First-principles data

DFT-r2SCAN run on BaAu2Ga2Sn [P-3m1] finished: Ga 4p PDOS per atom integrated over occupied states = 2.3, EF-referenced center of mass of the occupied Ga 4p partial DOS = -3.14 eV, Sn 5s PDOS per atom integrated over occupied states = 1.5, EF-referenced center of mass of the occupied Sn 5s partial DOS = -7.02 eV, Sn 5p PDOS per atom integrated over occupied states = 2.6, EF-referenced center of mass of the occupied Sn 5p partial DOS = -3.64 eV
r2SCAN+U+rVV10 run on KLiMnBr4 [P21/m] finished: K 3p PDOS per atom integrated over occupied states = 6.0, centre of gravity of the occupied K 3p states with respect to the top of the valence band = -12.48 eV, Mn 3d PDOS per atom integrated over occupied states = 5.2, centre of gravity of the occupied Mn 3d states with respect to the top of the valence band = -3.07 eV, Br 4p PDOS per atom integrated over occupied states = 5.7, centre of gravity of the occupied Br 4p states with respect to the top of the valence band = -1.67 eV